Calculated properties

With r²SCAN, we obtain for MoAl3 [No. 12] a root mean square displacement (RMSD) of Mo along the crystallographic a axis at 298 K of 0.053 Å, a b-axis RMS displacement of Mo at 298 K of 0.051 Å, an rms displacement of Mo along c at 298 K of 0.053 Å, a root mean square displacement (RMSD) of Al along the crystallographic a axis at 298 K of 0.068 Å, a b-axis RMS displacement of Al at 298 K of 0.071 Å and an rms displacement of Al along c at 298 K of 0.074 Å. With r2SCAN+U, we obtain for Cu2ZnO4 [I41/amd] a ρ_calc of 5.59 g/cm³ and an energy relative to competing phases of 75 meV atom⁻¹. Experiment gives unstrained CoSi2 (Fm-3m) a resistivity of 15 μΩ cm (single crystal, 298 K, high residual resistivity from defects). Calculations on fluorite-type CoSi2 [Fm-3m] (+1% biaxial strain in the (110) plane) with GGA-PBEsol yield a bulk resistivity at room temperature of 9.6 μΩ·cm. Calculations on FeRhPd6 [No. 123] with r²SCAN yield a 3d orbital population per Fe atom (occupied states) of 6.3, an iron 3d band centre (filled states only, Fermi level at zero) of -4.01 eV, a 4d orbital population per Rh atom (occupied states) of 8.2, a rhodium 4d band centre (filled states only, Fermi level at zero) of -2.29 eV, a 4d orbital population per Pd atom (occupied states) of 9.3 and a palladium 4d band centre (filled states only, Fermi level at zero) of -2.93 eV. As measured, SnF2 (C2/c) has a formation enthalpy of -648.5 kJ/mol, or -2.24 eV/atom (298.15 K). With r2SCAN+rVV10, we obtain for SnF2 [No. 60] (no spin) a ΔEf of -2.45 eV per atom. Calculations on C4H2KN5O6 [No. 14] with r2SCAN+rVV10 yield a G of 9.5 GPa, a tensile modulus of 25.0 GPa, a transverse contraction ratio of 0.31, a ρ_calc of 2.11 g/cm³, a bulk modulus −V(∂P/∂V) of 18.8 GPa and an A^U of 3.0. With r²SCAN, we obtain for ScIn(PO4)2 [No. 119] a mean on-site force constant Φii of Sc of 229 N/m, a mean on-site force constant Φii of In of 245 N/m, a mean on-site force constant Φii of P of 990 N/m and a mean on-site force constant Φii of O of 347 N/m. With r²SCAN, we obtain for BaSrRuNbO6 [No. 216] (1 + 1 superlattice) a theoretical bandgap of 0.00 eV. Calculations on Ti2Co2Ni [No. 63] with r²SCAN yield an average volume per atom of 12.8 Å3/atom. With GGA-PBEsol, we obtain for CaPt4Ga2 [No. 136] an average volume per atom of 16.9 Å3/atom. With r2SCAN+U, we obtain for Bi6NpO12 [No. 148] an unsigned on-site spin magnetic moment (Np, w/ SOC) of 0.99 μB and a net spin magnetic moment including spin–orbit interaction of 0.95 μB per formula unit. Calculations on the C_Y defect in amorphous Y0.4O0.6 (mean over sites, Fermi level at the valence band's top, against graphite and hcp Y) with r²SCAN (remark: the same calculation in HSE06 failed its lab check; a learned potential made the glass) yield a formation energy in charge state +1 of 5.14 eV, a formation energy in charge state 0 of 8.66 eV and a formation energy in charge state -1 of 10.30 eV.